DFT results

hexagonal Nb5Si3C in P63/mcm / DFT (r2SCAN) / total spin moment 0.00 μB per formula unit
tetragonal Li4ZnTi8V4N17 in I4/m / DFT (PBEsol) / total spin moment 0.00 μB per formula unit
cubic perovskite KMnF3 in Pm-3m / r2SCAN+rVV10 (remark: in its own antiferromagnetic order) / total spin moment 0.00 μB per formula unit
monoclinic LiAuO2 in C2/m / DFT (r2SCAN) / total spin moment 0.00 μB per formula unit
trigonal CoZn5O6 in P3m1 / DFT (PBE) (remark: another spin order may be lower) / total spin moment 3.04 μB per formula unit
rhombohedral Ta2NbFe9 in R-3m / DFT (r2SCAN) / total spin moment 17.69 μB per formula unit
tetragonal Li2BaSiTe4 in I-42m / DFT (r2SCAN) / total spin moment 0.00 μB per formula unit
cubic CrSbS in P213 / DFT (r2SCAN) / total spin moment 3.0 μB per formula unit
cubic Ta3Mn2GaN in Fd-3m / DFT (r2SCAN) / total spin moment 0.00 μB per formula unit
monoclinic BaMg2O3 in C2/m / DFT (r2SCAN) / total spin moment 0.00 μB per formula unit
half-Heusler TbPtSb / v2-sregTM (remark: other calculations of this phase find no net moment) / total spin moment 5.99 μB per formula unit
L10 PdAg in P4/mmm / DFT (r2SCAN) / total spin moment 0.00 μB per formula unit
BeTaMoNi3 in P-3m1 / DFT (PBE) / total spin moment 0.00 μB per formula unit
rhombohedral BiIn3Te6 in R3m / r2SCAN+rVV10 / total spin moment 0.00 μB per formula unit
Co8H in R-3m / DFT (r2SCAN) / total spin moment 0.00 μB per formula unit
trigonal Eu2MgH6 in P-3m1 / hybrid DFT (HSE06) / total spin moment 14.00 μB per formula unit
trigonal Sb5Se5S2 in P-3m1 / r2SCAN+rVV10 / total spin moment 0.00 μB per formula unit
tetragonal Pb5SeS4 in I4/m / DFT (r2SCAN) / total spin moment 0.00 μB per formula unit
orthorhombic Ca2MnO3 in Immm / DFT (LDA) (remark: other calculations of this phase find no net moment) / total spin moment 3.18 μB per formula unit
tetragonal Sr2TiMoO6 in I4/m / DFT (PBE) (remark: doubtful) / total spin moment 0.36 μB per formula unit
NaPdI3 in P2/m / r2SCAN+rVV10 / total spin moment 0.00 μB per formula unit
triclinic EuGa3Nb12O35F in P1 / DFT (r2SCAN) (remark: the magnetic order is undecided) / total spin moment 6.99 μB per formula unit
CoCu5 in C2/m / DFT (r2SCAN) (remark: other calculations of this phase find no net moment) / total spin moment 1.88 μB per formula unit
orthorhombic Rb2RhSe2 in Immm / r2SCAN+rVV10 / total spin moment 0.00 μB per formula unit
half-Heusler ErNiSb / hybrid DFT (HSE06) (remark: other calculations of this phase find no net moment) / total spin moment 3.00 μB per formula unit
Ni2B in Pa-3 / DFT (r2SCAN) / total spin moment 0.00 μB per formula unit
monoclinic Pu(TeO3)2 in P21/c / DFT (r2SCAN) / total spin moment 4.00 μB per formula unit
orthorhombic Na4PbO4 in Cmcm / DFT (r2SCAN) / total spin moment 0.00 μB per formula unit
GaW4S8 in F-43m / DFT (r2SCAN) / total spin moment 1.00 μB per formula unit
rhombohedral CrSiS3 in R-3 / rev-vdW-DF2 (remark: not the ground state) / total spin moment 3.0 μB per formula unit
rhombohedral ScAl3O3N2 in R3m / DFT (r2SCAN) / total spin moment 0.00 μB per formula unit
hexagonal NaBaSb in P63/mmc / DFT (PBE) / total spin moment 0.00 μB per formula unit